Computed values

DFT-PBEsol run on AsLu2O8V [I-4m2, no. 119] finished: polycrystalline transverse sound velocity = 2.994 km s⁻¹, Debye temperature (elastic) = 428.1 K, directionally averaged hole effective mass (harmonic mean) = 5.658 m_e
r2SCAN+rVV10 run on AgS4TaTl2 [C2/c, no. 15] finished: modulus of elasticity in shear = 8 GPa, Young's modulus of elasticity = 20 GPa
DFT-r2SCAN run on BiFNa6Te [Cmcm, no. 63] finished: mass per unit volume = 3.80 g/cm³, cohesive energy (E_coh) = 2.54 eV per atom
the Bethe-Salpeter equation (on r2SCAN's bands, from G0W0's gap) run on zinc oxalate (ZnC2O4) [P2_1/c, no. 14] finished: computed excitation energy of the lowest bright exciton (using the G0W0 quasiparticle gap) = 5.08 eV
G0W0@r2SCAN run on LuAs2P3 [P21/m], gap: G0W0, wavelength: 1064, thickness: 500 finished: one-shot GW gap Eg to which the spectrum is adjusted = 0.61 eV
DFT-r2SCAN run on CaCu2Si2 [I4/mmm] finished: r2SCAN electron-phonon resistivity at 300 K in the lowest-resistivity direction = 6.87 μΩ·cm, maximum-to-minimum directional resistivity ratio from the r²SCAN functional = 1.41, r2SCAN electron-phonon resistivity at 77 K in the Ziman approximation = 1.03 μΩ·cm, r2SCAN relative temperature coefficient of the electron-phonon resistivity, d(ln ρ)/dT, at 300 K = 0.39 % per K, Drude scattering time τ at 300 K = 16.2 fs, unscreened plasma frequency ωp from the r²SCAN functional = 5.95 eV
DFT-PBE run on CoNpSi2 [Cmcm, no. 63] finished: mass per unit volume = 9.11 g/cm³, formation energy ΔEcp relative to the most competing phases = -5 meV per atom, cohesive energy (E_coh) = 5.31 eV per atom, DOS at EF = 1.48 per eV per atom
DFT-PBEsol run on Mo3Ta2 [R-3m, no. 166] finished: elastic stiffness constant C33 = 346.5 GPa, elastic stiffness constant C44 = 120.8 GPa, Drude plasma energy ħω_p averaged over directions = 6.568 eV, intraband plasma energy for polarisation parallel to the basal plane = 6.840 eV, ωp ∥ c = 5.986 eV, ⟨ρλ⟩ (orientational average) = 8.895 10⁻¹⁶ Ω m²
BEEF-vdW run on β-zirconium monosilicide finished: magnetic moment per atom = 0.00 μB/atom
DFT-PBEsol run on L11 PtCu [R-3m], at 15 GPa finished: bulk resistivity × MFP, c direction = 14.02 10⁻¹⁶ Ω m²
WC run on Li2CAs2 [I4/mmm] finished: ΔEf = 0.28 eV per atom
GLLB-SC run on rock-salt BaSe [Fm-3m], at 1.5 GPa finished: directionally averaged hole effective mass (harmonic mean) = 0.526 m_e